DFT results

According to BEEF-vdW, In2AlGaS4 [P1] has a volume of the conventional unit cell of 223.1 Å³, a number of formula units Z of 1 and a volume per atom of 27.88 Å³. At the DFT-PBEsol level, SnSi3 [Cm] shows a volume of the conventional unit cell of 370.9 Å³, a number of formula units Z of 4 and a volume per atom of 23.18 Å³. At the DFT-r2SCAN level, CsRbNa2S2 [P4mm] shows a volume of the conventional unit cell of 174.8 Å³ and a number of formula units Z of 1. According to AM05, Pd [I4/mmm] has a volume of the conventional unit cell of 29.19 Å³ and a number of atoms in the cell of 2. At the optPBE-vdW level, Pt2AuAl [P4/mmm] shows a volume of the conventional unit cell of 63.43 Å³ and a number of formula units Z of 1. According to GFN1-xTB (tight binding), Co2Si [P6_3/mmc] has a volume of the conventional unit cell of 65.48 Å³ and a number of atoms in the cell of 6. At the DFT-HSE06 level, ZrRu4Si3 [P4/mmm] shows a volume of the conventional unit cell of 106.6 Å³ and a number of atoms in the cell of 8. At the DFT-HSE06 level, GaGeNbO6 [P42nm] shows a volume of the conventional unit cell (18 atoms) of 185.0 Å³. At the DFT-PBEsol level, CrB-type YSi shows a volume of the conventional unit cell (Z = 4) of 168.5 Å³. According to r2SCAN+rVV10, K2HoCl5 [Pnma] has a volume of the conventional unit cell of 821.8 Å³ and a number of formula units Z of 4. According to B1WC, ZnMn2SnO6 [R3] has a volume of the conventional unit cell (hexagonal axes) of 319.2 Å³, a number of atoms in the cell of 30 and a volume per atom of 10.64 Å³. At the DFT (LDA) level, Al2BiSe4 [P4/nnc] shows a volume of the conventional unit cell of 723.3 Å³, a number of formula units Z of 4 and a volume per atom of 25.83 Å³. At the PBEsol, at 300 K with vibrations, on the crystal relaxed again in that level, perovskite KMgF3 [Pm-3m] shows a volume of the conventional unit cell of 65.15 Å³ and a number of atoms in the cell of 5. According to MACE-MPA-0 (machine-learned potential), Ti2Pt6B [Fm-3m] has a volume of the conventional unit cell of 535.3 Å³, a number of atoms in the cell of 36 and a volume per atom of 14.87 Å³. At the DFT-PBEsol level, WTi2Al3 [Amm2] shows a volume of the conventional unit cell of 185.2 Å³ and a number of atoms in the cell of 12. According to MACE-MPA-0 (machine-learned potential), AgGeTaO5 [C2/c] has a volume of the conventional unit cell of 443.0 Å³, a number of atoms in the cell of 32 and a volume per atom of 13.84 Å³. According to r2SCAN+rVV10, cotunnite-type BaF2 has a volume of the conventional unit cell (12 atoms) of 210.3 Å³. According to MS1, NbIr2Ga [I4/mmm] has a volume of the conventional unit cell of 118.5 Å³ and a number of formula units Z of 2. At the DFT-PBE level, fluorite-type PtAl2 [Fm-3m] shows a volume of the conventional unit cell (Z = 4) of 214.1 Å³. At the SevenNet-0 (machine-learned potential) level, CaIn2BiP [P63mc] shows a volume of the conventional unit cell of 303.6 Å³, a number of atoms in the cell of 10 and a volume per atom of 30.36 Å³. According to DFT-PBEsol, BaFe2HfO6 [P4/mmm] has a volume of the conventional unit cell (Z = 1) of 104.6 Å³. At the DFT-r2SCAN level, Ca3Ni7Ga2 [R-3m] shows a volume of the conventional unit cell (hexagonal axes) of 538.9 Å³ and a number of atoms in the cell of 36. According to DFT-HSE06, Li5Ge [R32] has a volume of the conventional unit cell (hexagonal axes) of 285.5 Å³ and a number of atoms in the cell of 18. According to DFT-PBEsol, wurtzite ZnO [P63mc] has a volume of the conventional unit cell of 47.16 Å³, a number of formula units Z of 2 and a volume per atom of 11.79 Å³. At the EAM (force field) level, Fe2CoPt [Immm] shows a volume of the conventional unit cell (Z = 2) of 92.23 Å³. According to SCAN, ScRh3B [Pm-3m] has a volume of the conventional unit cell (5 atoms) of 67.61 Å³. At the DFT-r2SCAN level, MoNi4As2 [P42/mnm] shows a volume of the conventional unit cell of 174.3 Å³ and a number of formula units Z of 2. At the DFT-PBE level, defect chalcopyrite CdIn2Se4 shows a volume of the conventional unit cell of 425.3 Å³ and a number of atoms in the cell of 14. At the DFT-r2SCAN level, Ta6VFe [Fmmm] shows a volume of the conventional unit cell of 526.6 Å³ and a number of formula units Z of 4. At the HSE12s level, Re2CrMn3 [R-3m] shows a volume of the conventional unit cell (hexagonal axes) of 208.0 Å³, a number of atoms in the cell of 18 and a volume per atom of 11.56 Å³. At the DFT-PBEsol level, K2MoS2 [R-3] shows a volume of the conventional unit cell (hexagonal axes) of 1090 Å³ and a number of atoms in the cell of 45. At the rigid-ion Morse (force field) level, Ba2SrZn3O6 [C2] shows a volume of the conventional unit cell of 394.5 Å³ and a number of formula units Z of 2.